Calculated properties

Calculations on Na5TcO4F2 in #38 with r2SCAN yield a max. atomic-sphere spin moment m_s of 0.91 μB. Calculations on Hf3VRu2 in #123 with r2SCAN yield a max. atomic-sphere spin moment m_s of 2.38 μB. With r2SCAN+U, we obtain for AgPdCrO4 in #74 a max. atomic-sphere spin moment m_s of 2.40 μB and an energy of the lowest competing magnetic order relative to the lowest altermagnetic order of -11 meV per magnetic atom. With r2SCAN, we obtain for Cr16SiC4 in #12 a max. atomic-sphere spin moment m_s of 2.78 μB. Calculations on Cr2Rh3Zn in #47 with r2SCAN yield a max. atomic-sphere spin moment m_s of 2.76 μB. With r2SCAN, we obtain for V2PdPt in #65 a max. atomic-sphere spin moment m_s of 1.22 μB and an energy of the lowest competing magnetic order relative to the lowest altermagnetic order of -9.1 meV per magnetic atom. With r2SCAN, we obtain for TaCrCo in #74 a max. atomic-sphere spin moment m_s of 1.23 μB, an average spin splitting in the highest 1 eV of occupied states of 0.148 eV, an average spin splitting within 1 eV above the conduction band minimum of 0.12 eV and a maximal spin polarization P of the charge current of 9 %. Calculations on BaSnRuO6 in P-31c with r2SCAN yield a max. atomic-sphere spin moment m_s of 0.97 μB. With r2SCAN+U+rVV10, we obtain for Rb2TlMnCl6 in #2 a max. atomic-sphere spin moment m_s of 4.31 μB. With r2SCAN, we obtain for VFeRuGe in #216 a max. atomic-sphere spin moment m_s of 2.24 μB. Calculations on Sr4Ru6O18F in #197 with r2SCAN yield a max. atomic-sphere spin moment m_s of 0.86 μB. Calculations on MoCrB2 in I41md with r2SCAN yield a max. atomic-sphere spin moment m_s of 1.08 μB. With r2SCAN, we obtain for La5Co2Ga in #140 a max. atomic-sphere spin moment m_s of 1.13 μB and an energy of the lowest competing magnetic order relative to the lowest altermagnetic order of -19 meV per magnetic atom. Calculations on Fe2CrAl in #225 with r2SCAN yield a max. atomic-sphere spin moment m_s of 2.40 μB. With r2SCAN+U, we obtain for K4Mn3F12 in #141 a max. atomic-sphere spin moment m_s of 4.17 μB and an energy of the lowest competing magnetic order relative to the lowest altermagnetic order of -25 meV per magnetic atom. Calculations on Ra2MnThO6 in #225 with r2SCAN+U yield a max. atomic-sphere spin moment m_s of 2.73 μB. Calculations on Mn3Cr3O8 in #12 with r2SCAN+U yield a max. atomic-sphere spin moment m_s of 3.97 μB. With r2SCAN+U, we obtain for Mn6O7F5 in #1 a max. atomic-sphere spin moment m_s of 3.34 μB. With r2SCAN, we obtain for La2ScTiS6 in P21/c a max. atomic-sphere spin moment m_s of 0.71 μB and an energy of the lowest competing magnetic order relative to the lowest altermagnetic order of -6.3 meV per magnetic atom. Calculations on K2AcIrO6 in #12 with r2SCAN yield a max. atomic-sphere spin moment m_s of 0.71 μB. With r2SCAN, we obtain for Sr2Ti2As2OF2 in #139 a max. atomic-sphere spin moment m_s of 0.46 μB. Calculations on Ag2CuMgF6 in P21/c with r2SCAN+U yield a max. atomic-sphere spin moment m_s of 0.82 μB, an average spin splitting in the highest 1 eV of occupied states of 0.003 eV, an average spin splitting within 1 eV above the conduction band minimum of 0.00 eV and an energy of the lowest competing magnetic order relative to the lowest altermagnetic order of 0.1 meV per magnetic atom. Calculations on Mn2Ni3P in #166 with r2SCAN yield a max. atomic-sphere spin moment m_s of 3.87 μB. Calculations on BaCoF5 in #12 with r2SCAN+U yield a max. atomic-sphere spin moment m_s of 3.08 μB.